When LaIr2GeP in P4/nmm is calculated with DFT-r2SCAN, the avg. Bader vol. (La) is 19.2 Å³, the avg. Bader vol. (Ir) is 20.0 Å³, the avg. Bader vol. (Ge) is 14.4 Å³ and the avg. Bader vol. (P) is 14.6 Å³.